Calculated properties

According to r2SCAN+rVV10, Pa3LiK4S8 in R-3m has a magnetic moment of 0.25 μB per atom.

According to r2SCAN, FeCo3Ge in Cmcm has a magnetic moment of 1.51 μB per atom.

According to r2SCAN+U, ReCrO4 in C2/m has a magnetic moment of 0.00 μB per atom.

At the GAM level, CrP2Se6 in R3 (+3% biaxial strain in the (0001) plane) shows a magnetic moment of 0.22 μB per atom.

At the r2SCAN level, Ni2Sc6Sb in Immm shows a magnetic moment of 0.08 μB per atom.

At the HSE12s level, the (110) AgCoZr4 surface in P4/mmm (6.8 Å film) (remark: doubtful: the cells may be in different spin or electronic states, so their differences needn't come from the stated change) shows a magnetic moment of 0.11 μB per atom.

According to r2SCAN+rVV10, Cr2CoCuTe6 in I4_1/amd has a magnetic moment of 0.00 μB per atom.

According to HSE06, Ga4ZnP4S in R3m has a magnetic moment of 0.00 μB per atom.

At the r2SCAN level, Zn9Fe4Zr11 in Cmmm shows a magnetic moment of 0.20 μB per atom.

At the r2SCAN+U level, RuNiBaO6 in C2 shows a magnetic moment of 0.00 μB per atom.

According to r2SCAN, SnCu2Pa in P6_3/mmc has a magnetic moment of 0.00 μB per atom.

According to r2SCAN+rVV10, TcBr2 in C2/m has a magnetic moment of 0.00 μB per atom.

At the r2SCAN level, Al2ZnTi in P4/mmm shows a magnetic moment of 0.00 μB per atom.

At the r2SCAN level, Sc7Ti4N12 in P1 shows a magnetic moment of 0.00 μB per atom.

At the HSE06 level, TiZr2Ba3O9 in P-3m1 shows a magnetic moment of 0.00 μB per atom.

According to r2SCAN+rVV10, BiAg6Cl12 in R-3 has a magnetic moment of 0.04 μB per atom.